Calculations on Ag2CuAuSb2 [P-4m2] with PET-MAD-S 1.6 (machine-learned potential) yield a unit cell volume of 121.3 Å³ and a number of formula units Z of 1. With PBEsol, we obtain for rhombohedral MgCd3ZnTe5 [R3m, #160] a unit cell volume (hexagonal axes) of 983.0 Å³ and a number of formula units Z of 3. With r2SCAN, we obtain for AlNb3O6 [R3m] a unit cell volume (hexagonal axes) of 1803 Å³, a number of formula units Z of 15 and a volume per atom of 12.02 Å³. Calculations on monoclinic RhPd15B8 [Cm, #8] with r2SCAN yield a unit cell volume of 606.7 Å³ and a number of atoms in the cell of 48. With r2SCAN, we obtain for orthorhombic VCo2Pt3 [Cmmm, #65] a unit cell volume (24 atoms) of 328.8 Å³. Calculations on Ga2AsSb [P3m1] with PBEsol yield a unit cell volume (8 atoms) of 204.6 Å³. Calculations on rhombohedral PbHfO3 [R3m, #160] with SCAN yield a unit cell volume (hexagonal axes) of 211.5 Å³ and a number of formula units Z of 3. With r2SCAN, we obtain for rhombohedral Sr3Ni2Ir7 [R-3m, #166] a unit cell volume (hexagonal axes) of 635.0 Å³ and a number of atoms in the cell of 36.